BCa2Pt6 (Fm-3m)
functional: DFT (r2SCAN)
net moment per formula unit: 0.00 μB

Ca4MnO8Ti (Cmmm)
functional: r2SCAN+U
net moment per formula unit: 0.00 μB

Ag5O6Pb2 (P-31m)
functional: DFT (r2SCAN)
net moment per formula unit: 0.00 μB

scheelite-type ErO4V
functional: DFT (r2SCAN)
remark: 4f moments left out
net moment per formula unit: 0.00 μB

EuC2 (I4/mmm)
functional: DFT-PBEsol
remark: other calculations of this phase find no net moment
net moment per formula unit: 6.73 μB

BrRe3Te4 (P-1)
functional: r2SCAN+rVV10
net moment per formula unit: 0.00 μB

Ta2MnPt9 (P4/mmm)
functional: WC
remark: other calculations of this phase find no net moment
net moment per formula unit: 4.95 μB

O4TaTi (Pnc2)
functional: DFT-PBEsol
remark: another spin order may be lower
net moment per formula unit: 0.97 μB

CuNaSe2 (Pnnm)
functional: r2SCANh
net moment per formula unit: 0.00 μB

Cd7Ga8HgP8S8 (P1)
functional: r2SCANh
net moment per formula unit: 0.00 μB

Fe2Pt7 (P-62m)
functional: DFT (r2SCAN)
remark: another spin order may be lower
net moment per formula unit: 8.97 μB

YFe3 (R-3m)
functional: DFT (r2SCAN)
net moment per formula unit: 6.47 μB